Calculated properties

RPBE run on Y2Zr5Ir3(0 1 0) slab [Cmc2_1, no. 36] finished: E_ads(H) from RPBE = -0.696 eV
RPBE run on Ti4Al2C3 [P-3m1], (0001) surface finished: E_ads(H) from RPBE = 0.18 eV
RPBE run on LiPd7(1 1 1) slab [Fm-3m, no. 225] finished: E_ads(H) from RPBE = -0.56 eV, E_ads(O) from RPBE = 1.08 eV, RPBE adsorption energy of H relative to that of O = -1.64 eV
RPBE run on Zr9O2N4 [P-3c1], (11-23) surface finished: E_ads(H) from RPBE = -1.04 eV